Al2PSbO8 in Cmmm / SevenNet-l3i5 (machine-learned potential) / cell volume (24 atoms): 224.3 Å³ / volume per atom: 9.346 Å³
RbUOCl4 in C2/m / r²SCAN+rVV10 / cell volume (14 atoms): 372.0 Å³ / volume per atom: 26.57 Å³
ScRuNiGa in F-43m / r²SCAN+rVV10 / cell volume (Z = 4): 224.9 Å³
KCaGd2Y3O5Cl6 in Cm / r2SCAN meta-GGA / cell volume (Z = 2): 835.6 Å³
BeZnSi2As4 in I-42m / MACE-MPA-0 (machine-learned potential) / cell volume: 332.5 Å³ / number of formula units Z: 2
La2PbAt2 in P-3m1 / r²SCAN+rVV10 / cell volume (Z = 1): 210.5 Å³
ZrS2 in Pbcn / SevenNet-0 (machine-learned potential) / cell volume (36 atoms): 831.4 Å³ / volume per atom: 23.09 Å³
NbMn2Ga in Fm-3m / MACE-MPA-0 (machine-learned potential) / cell volume (Z = 4): 227.1 Å³ / volume per atom: 14.20 Å³
Ba2ThC6 in C2/c / r²SCAN+rVV10 / cell volume: 705.6 Å³ / number of formula units Z: 4 / volume per atom: 19.60 Å³
rutile-type CaCl2 / PET-MAD-S 1.6 (machine-learned potential) / cell volume (Z = 2): 171.5 Å³
La2Mg3Co2Al in Cm / r2SCAN meta-GGA / cell volume (Z = 2): 339.2 Å³
Sn4Ge9Si3 in P3m1 / GGA-PBEsol / cell volume: 399.9 Å³ / number of formula units Z: 1 / volume per atom: 24.99 Å³
PbSn3Se2S2 in Pm / rev-vdW-DF2 / cell volume: 211.1 Å³ / number of atoms in the cell: 8 / volume per atom: 26.39 Å³
In5N4As in I-4m2 / N12 / cell volume: 349.7 Å³ / number of formula units Z: 2
B1 SrTe / PET-OMat-S (machine-learned potential) / cell volume (Z = 4): 304.3 Å³
TiPt3Cu2 in Cmmm / DFT-LDA / cell volume (Z = 2): 160.8 Å³
CsClO4 in I-4 / r2SCAN meta-GGA / cell volume (12 atoms): 229.3 Å³
SrHfNiAs2 in I-4m2 / PET-OMat-S (machine-learned potential) / cell volume (10 atoms): 219.0 Å³
La8Pt5AuPb2 in Fmm2 / r2SCAN meta-GGA / cell volume: 1771 Å³ / number of formula units Z: 4
WRuPtPd in Pmmm / HSE06 hybrid DFT / cell volume (4 atoms): 58.03 Å³ / volume per atom: 14.51 Å³
BaCu4Ga6 in P-6m2 / r2SCAN meta-GGA / cell volume (11 atoms): 184.5 Å³ / volume per atom: 16.77 Å³
Ca2Sn3Te5 in I4/mmm / r²SCAN+rVV10 / cell volume: 640.2 Å³ / number of formula units Z: 2 / volume per atom: 32.01 Å³
GeSi2 in Cm / PET-OMat-S (machine-learned potential) / cell volume: 513.4 Å³ / number of atoms in the cell: 24
BaSrCaRuO6 in F-43m / r2SCAN meta-GGA (remark: not the ground state) / cell volume: 566.1 Å³ / number of formula units Z: 4 / volume per atom: 14.15 Å³
RuPt3Ni2 in C2/m / GGA-PBEsol / cell volume (Z = 2): 160.4 Å³
TiPN3 in C2/m / r2SCAN meta-GGA / cell volume: 195.8 Å³ / number of formula units Z: 4
MoReC in P6_3mc / r2SCAN meta-GGA / cell volume: 71.40 Å³ / number of formula units Z: 2 / volume per atom: 11.90 Å³
AgCd2AlO4 in I-42m / mBEEF / cell volume: 235.3 Å³ / number of formula units Z: 2 / volume per atom: 14.70 Å³
Sc3ON2 in Immm / r2SCAN meta-GGA / cell volume (12 atoms): 134.5 Å³ / volume per atom: 11.21 Å³
NaLiPbGeS4 in I-4 / r2SCAN meta-GGA / cell volume (Z = 2): 354.2 Å³
Ba2ZrHfO6 in Fm-3m / optB88-vdW / cell volume: 594.3 Å³ / number of atoms in the cell: 40
TmAu2 in I4/mmm / r2SCAN meta-GGA / cell volume: 120.0 Å³ / number of atoms in the cell: 6 / volume per atom: 20.00 Å³